DFT results

Within r2SCAN, cubic Nb3Mn (Fm-3m, cubic) is found to have an E_above_hull of 82 meV atom⁻¹, an energy of cohesion of 5.56 eV/atom, a D(E_F) of 0.98 per eV per atom, an unenhanced Sommerfeld coefficient γ of 9.24 mJ/(mol K²) and a mass density of 8.29 g cm⁻³.
Within r2SCAN, monoclinic TiRhAu4 (Cm, monoclinic) is found to have an E_above_hull of 98 meV atom⁻¹, an energy of cohesion of 4.21 eV/atom, a D(E_F) of 0.61 per eV per atom, an unenhanced Sommerfeld coefficient γ of 8.64 mJ/(mol K²), a mass density of 15.53 g cm⁻³ and a spin-orbit-corrected formation energy per atom of -0.256 eV/atom.
Within r2SCAN, tetragonal Rh2NiAl (P4/mmm, tetragonal) is found to have an E_above_hull of 24 meV atom⁻¹, an energy of cohesion of 5.35 eV/atom, a D(E_F) of 0.88 per eV per atom, an unenhanced Sommerfeld coefficient γ of 8.32 mJ/(mol K²) and a mass density of 9.47 g cm⁻³.
tetragonal ordered Fe3Ge0.5Si0.5 (P4/mmm, tetragonal) was studied in r2SCAN, where its E_above_hull equals 40 meV atom⁻¹, its energy of cohesion equals 4.67 eV/atom, its D(E_F) equals 0.72 per eV per atom, its unenhanced Sommerfeld coefficient γ equals 6.76 mJ/(mol K²) and its mass density equals 7.77 g cm⁻³.
orthorhombic Mg6ZnBi (Amm2, orthorhombic) was studied in r2SCAN, where its E_above_hull equals 119 meV atom⁻¹, its energy of cohesion equals 1.77 eV/atom, its D(E_F) equals 0.35 per eV per atom, its unenhanced Sommerfeld coefficient γ equals 6.56 mJ/(mol K²), its mass density equals 3.91 g cm⁻³ and its spin-orbit-corrected formation energy per atom equals -0.004 eV/atom.
Within r2SCAN, cubic Ba4Ni (Pm-3m, cubic) is found to have an E_above_hull of 74 meV atom⁻¹, an energy of cohesion of 2.49 eV/atom, a D(E_F) of 0.86 per eV per atom, an unenhanced Sommerfeld coefficient γ of 10.15 mJ/(mol K²) and a mass density of 3.98 g cm⁻³.
Within r2SCAN, tetragonal YScAs2 (P4/mmm, tetragonal) is found to have an E_above_hull of 48 meV atom⁻¹, an energy of cohesion of 5.13 eV/atom, a D(E_F) of 0.09 per eV per atom, an unenhanced Sommerfeld coefficient γ of 0.80 mJ/(mol K²) and a mass density of 5.18 g cm⁻³.
orthorhombic Sr2Ag3Ga5 (Ibam, orthorhombic) was studied in r2SCAN, where its E_above_hull equals 27 meV atom⁻¹, its energy of cohesion equals 3.01 eV/atom, its D(E_F) equals 0.38 per eV per atom, its unenhanced Sommerfeld coefficient γ equals 8.9 mJ/(mol K²) and its mass density equals 6.53 g cm⁻³.
tetragonal La3Zn22 (I4_1/amd, tetragonal) was studied in r2SCAN, where its E_above_hull equals 0.0 meV atom⁻¹, its energy of cohesion equals 2.08 eV/atom, its D(E_F) equals 0.29 per eV per atom, its unenhanced Sommerfeld coefficient γ equals 17.2 mJ/(mol K²) and its mass density equals 7.39 g cm⁻³.
hexagonal Ni2Ge (P6_3/mmc, hexagonal) was studied in r2SCAN, where its E_above_hull equals 33 meV atom⁻¹, its energy of cohesion equals 4.62 eV/atom, its D(E_F) equals 0.60 per eV per atom, its unenhanced Sommerfeld coefficient γ equals 4.26 mJ/(mol K²) and its mass density equals 9.14 g cm⁻³.
tetragonal MnPd7Sb2Te2 (I4/mmm, tetragonal) was studied in r2SCAN, where its E_above_hull equals 93 meV atom⁻¹, its energy of cohesion equals 3.83 eV/atom, its D(E_F) equals 0.38 per eV per atom, its unenhanced Sommerfeld coefficient γ equals 10.7 mJ/(mol K²), its mass density equals 8.93 g cm⁻³ and its spin-orbit-corrected formation energy per atom equals -0.366 eV/atom.
monoclinic CoSn3 (P2_1/m, monoclinic) was studied in r2SCAN, where its E_above_hull equals 139 meV atom⁻¹, its energy of cohesion equals 3.49 eV/atom, its D(E_F) equals 0.36 per eV per atom, its unenhanced Sommerfeld coefficient γ equals 3.36 mJ/(mol K²), its mass density equals 7.83 g cm⁻³ and its spin-orbit-corrected formation energy per atom equals 0.142 eV/atom.